DFT results

r²SCAN predicts that hexagonal GaRhTh (P6̄2m) has a calculated band gap with spin-orbit coupling of 0.00 eV.
HSE gives monoclinic Au₄Ba₃Sb₂ (C2/m) a calculated band gap with spin-orbit coupling of 0.00 eV.
HSE gives hexagonal Sn₂Sr₆Ge (P6̄2m) a calculated band gap with spin-orbit coupling of 0.00 eV.
r²SCAN predicts that Mg3In4Bi (C2/m) has a calculated band gap with spin-orbit coupling of 0.00 eV.
HSE gives a random alloy of Mg0.625Zn0.375SiP2 (I-42d) a calculated band gap with spin-orbit coupling of 2.01 eV and a calculated gap bowing of -0.08 eV.
r²SCAN gives PtRhO4 (P2/m) a calculated band gap with spin-orbit coupling of 0.00 eV.
HSE gives a random alloy of CuIn0.125Ga0.875Se2 (I-42d) a calculated band gap with spin-orbit coupling of 1.23 eV and a calculated gap bowing of 0.16 eV.
r2SCAN+rVV10 gives ZnIn2Bi (P4/mmm) a calculated band gap with spin-orbit coupling of 0.00 eV.
r2SCAN+rVV10 predicts that KAgZrTeSe2 (P21/m) has a calculated band gap with spin-orbit coupling of 0.00 eV.
r²SCAN predicts that Ni2IrGe (P4/mmm) has a calculated band gap with spin-orbit coupling of 0.00 eV.
HSE predicts that a statistically disordered mixed crystal of ZnSnₓGe₁₋ₓAs₂ (x = 0.25) (I4̄2d) has a calculated band gap with spin-orbit coupling of 0.90 eV and a calculated gap bowing of 0.28 eV.
r2SCAN+rVV10 gives orthorhombic BiSn₂Sr₂ (Cmmm) a calculated band gap with spin-orbit coupling of 0.00 eV.
HSE gives trigonal In₂Bi₂Te₅ (P3̄m1) a calculated band gap with spin-orbit coupling of 0.00 eV.
HSE predicts that orthorhombic CuSr₂Li₃Si₂O₈ (P2₁2₁2) has a calculated band gap with spin-orbit coupling of 3.69 eV.
r²SCAN predicts that hexagonal Rh₆LaGe₃Sb (P6̄m2) has a calculated band gap with spin-orbit coupling of 0.00 eV.
HSE predicts that monoclinic Y₃SiTe₂ (C2/c) has a calculated band gap with spin-orbit coupling of 0.00 eV.
r²SCAN gives triclinic In₆Au₁₂Ag (P1̄) a calculated band gap with spin-orbit coupling of 0.00 eV.
r²SCAN predicts that rhombohedral SnAg₃Se₃ (R3̄) has a calculated band gap with spin-orbit coupling of 0.00 eV.
HSE predicts that monoclinic V₃LaBa₃O₁₂ (Cm) has a calculated band gap with spin-orbit coupling of 4.97 eV.
HSE predicts that rhombohedral CoBiSe₂ (R3̄m) has a calculated band gap with spin-orbit coupling of 0.00 eV.
r²SCAN gives cubic Ir₄Dy₃Ge₁₃ (Pm3̄n) (remark: 4f levels left out) a calculated band gap with spin-orbit coupling of 0.00 eV.
r²SCAN gives monoclinic Pu₃ULi₂S₆ (C2/m) a calculated band gap with spin-orbit coupling of 0.00 eV.
r²SCAN gives monoclinic PtPd₆V₂ (C2/m) a calculated band gap with spin-orbit coupling of 0.00 eV.
r²SCAN gives Ag2Au5Zn4 (P-1) a calculated band gap with spin-orbit coupling of 0.00 eV.
r²SCAN predicts that triclinic Nb₄TaSc (P1̄) has a calculated band gap with spin-orbit coupling of 0.00 eV.
r²SCAN gives rhombohedral MnBi₃Na₄S₈ (R3̄m) a calculated band gap with spin-orbit coupling of 0.00 eV.